Simulation summary

According to r2SCAN+rVV10, monoclinic HgCdSe$_{2}$ [C2/c] has a unit cell volume of 416.6 Å³ and a number of atoms in the cell of 16.